DFT results

Ti2MoZn (space group Fm-3m) by DFT (r2SCAN) → minimum titanium–molybdenum bond distance d_min 2.72 Å, minimum titanium–zinc bond distance d_min 2.72 Å
RaTl2GePo4 (space group P-421c), (110) surface by DFT (r2SCAN) → surface ionization potential (IP) 4.30 eV
copper manganese arsenide (CuMnAs) (space group P4/nmm, no. 129), biaxial ε∥ = -2%, (001) plane by DFT-PBEsol (remark: not the ground state) → softest optical mode frequency at q = 0 (negative if unstable) 72.76 cm^-1
cesium lithium rhenium oxide (Cs₂Li₄ReO₆) (space group P3̄m1, no. 164) by LDA+U → density of states within about 0.4 eV of the Fermi energy 0.395 states/eV per atom, spin polarization around the Fermi energy 36.89 %, maximum site-projected spin moment 0.379 μB
SrMg₂Bi₂(0001) covered by Au(111) by r2SCAN+rVV10 (remark: this method failed a lab check: work of separation) → interface separation energy 1.39 J m-2
ordered Mg₀.₇₅Zn₀.₂₅Pd (space group I4/mmm, no. 139) by DFT (r2SCAN) → highest phonon energy ħω_max 42 meV
magnesium manganese aluminum germanide (MgMn₂AlGe₂) (space group P4mm, no. 99) by DFT (r2SCAN) → average QTAIM atomic volume of Mg 6.2 Å^3, average QTAIM atomic volume of Mn 13.7 Å^3, average QTAIM atomic volume of Al 11.9 Å^3, average QTAIM atomic volume of Ge 27.2 Å^3
Dy-Fe-Al compound DyFeAl₄ (space group P2₁/m, no. 11), double counting: fixed, bands: r2scan, kelvin: 600 by r2SCAN+DMFT at 600 K with a fixed double counting, paramagnetic (remark: 4f levels left out; 4f moments left out) → paramagnetic DMFT band gap 0.0 eV, DMFT mass enhancement 1.35, electronic specific heat coefficient γ per formula unit from dynamical mean-field theory 11.1 mJ/(mol K²), largest long-lived local moment along one axis in paramagnetic DMFT 0.43 μB, highest DMFT-calculated instantaneous local moment along the quantization axis 1.70 μB
BCuGdO₅Ra (space group P4bm, no. 100) by DFT (r2SCAN) → minimum boron–oxygen bond distance d_min 1.38 Å, minimum copper–oxygen bond distance d_min 1.92 Å, minimum gadolinium–oxygen bond distance d_min 2.43 Å, minimum radium–oxygen bond distance d_min 2.81 Å
ScTi5Ir6 (space group Immm) by DFT (r2SCAN) → DOS at the Fermi level 0.86 per eV per atom
InTe2 (space group P-3m1) by HISS → density of states within about 0.2 eV of the Fermi energy 0.456 states/eV per atom, Fermi-surface average of vF 8.922 10⁵ m/s, Hill-averaged shear modulus GH 10.29 GPa, aggregate Young's modulus Y (VRH) 28.98 GPa, C11 84.80 GPa, C12 40.16 GPa
Rh-Au-Bi compound RhAuBi₂ (space group P3̄m1, no. 164) by DFT (r2SCAN) → net magnetic moment μ 0.00 μB/atom
rhombohedral Al₂O₃(011̄2) covered by CuSe₂(010) by r2SCAN+rVV10 → shortest interatomic distance across the interface 2.66 Å, interface dipole potential -0.229 eV
hafnium iron platinum antimonide (Hf₂FePtSb₂) (space group I4̄2d, no. 122), biaxial ε∥ = +2.4%, (001) plane by DFT (r2SCAN) (remark: doubtful: two programs disagree under PBEsol) → effective mass of electrons 3.01 m_0
Sr-Pd-Ag compound Sr₂Pd₂Ag₃ (space group C2/m, no. 12) by DFT (r2SCAN) → strontium 4d density of states at the Fermi energy per eV per strontium atom 0.42, palladium 4d density of states at the Fermi energy per eV per palladium atom 0.18, silver 4d density of states at the Fermi energy per eV per silver atom 0.037
AlHSe (space group P1, no. 1), cell parameters taken from GaSeH by evGW0@r2SCAN → calculated Eg 3.19 eV
WNb2C3 (space group Cm) by DFT-PBEsol → longitudinal sound velocity vl (polycrystalline) 7.269 km/s, S-wave velocity of the polycrystalline material 4.017 km/s, Debye temperature (elastic) 599.8 K
Ba₂Cu₂F₂SeTe (space group P4mm, no. 99) by DFT (r2SCAN) → electron occupation of the 5p subshell per barium atom 6.0, occupied Ba 5p band center relative to the valence band maximum -13.32 eV, electron occupation of the 3d subshell per copper atom 9.9, occupied Cu 3d band center relative to the valence band maximum -2.09 eV, electron occupation of the 5s subshell per tellurium atom 1.8, occupied Te 5s band center relative to the valence band maximum -11.47 eV
Sc-Ir-Ga compound Sc₂IrGa₅ (space group I4/mmm, no. 139) by DFT (r2SCAN) → DOS at the Fermi level (SOC included) 0.43 per eV per atom
NaTl3Np2Te6 (space group C2/m) by r2SCAN+rVV10 shifted to the HSE06 gap → calculated E_onset − Eg 0.23 eV, direct optical absorption onset E_onset at 10 μm⁻¹ 1.55 eV, direct contribution to the absorption coefficient at 589 nm 20 per μm, η_max of an ideal 0.5 μm thick solar cell (direct transitions only) 26.0 %
lanthanum palladium copper antimonide (LaPdCuSb₂) (space group P4/nmm, no. 129) by DFT (r2SCAN) → formation energy -0.77 eV per atom
MnSbSe₄ (space group C2/m, no. 12) by r2SCAN+rVV10 → shear modulus 19.5 GPa, E-modulus 49.6 GPa, Poisson ratio (ν) 0.27, mass density 5.70 g/cm3, bulk modulus −V(∂P/∂V) 30.1 GPa, Ranganathan–Ostoja-Starzewski anisotropy index 3.4
CsPb2F5 (space group I4/mmm), +1.6% uniaxial strain along [100], other dimensions held by DFT (r2SCAN) → softest optical mode frequency at q = 0 (negative if unstable) 49.10 cm^-1, average ε∞ 3.091, directionally averaged long-wavelength refractive index 1.758
yttrium bromide (YBr₃) (space group R3̄, no. 148), calculated at 300 K by r2SCAN+rVV10 → median vg of heat-carrying phonons along the direction of lowest κ 0.95 km/s, κ-weighted median phonon lifetime for transport along the least conductive direction 11 ps
ordered Mg₀.₅Cd₀.₅Se (space group P4̄m2, no. 115) by full matrix elements in PBEsol, on HSE06's bands → electron mobility μe (full matrix elements) 370 cm²/Vs
AgGaO2 (space group I-42d) by DFT (r2SCAN) → K/G 7.69, vl 4.56 km/s, sound velocity vT (shear mode) 1.52 km/s, average sound velocity 1.73 km/s, Debye temperature 216 K, minimum lattice thermal conductivity κ_min 0.74 W/mK
K₂SbSe₄Y (space group P2/m, no. 10) by r2SCAN+rVV10 → volume per atom 28.7 Å³ per atom
Na5PuO6 (space group C2/m), S substituting for O (site 1 of 2), 1 in 18 by hybrid DFT (HSE06) → calculated maximum gap around the Fermi energy 2.551 eV, calculated gap between the highest occupied and lowest unoccupied levels 2.551 eV, total spin moment ms of the cell 3 μB, maximum site-projected spin moment 1.424 μB
copper gallium aluminum selenide (CuGaAl₄Se₈) (space group P4̄2m, no. 111) by DFT (r2SCAN) → shear modulus 27 GPa, E-modulus 67 GPa
potassium lanthanum titanium oxide (KLa₅Ti₅O₁₈) (space group R3, no. 146) by DFT-PBEsol → net magnetic moment μ 0.00 μB/atom
Ca₇Mn₇O₂₁SrTi (space group P1, no. 1) by hybrid DFT (HSE06) → calculated energy gap for one spin direction 3.01 eV
Br₁₂CsGe₄H₁₂N₃ (space group R3, no. 146) by hybrid DFT (HSE06) → calculated smallest valence-to-conduction band separation at the same k-point 2.06 eV, calculated energy gap including spin-orbit interaction 2.00 eV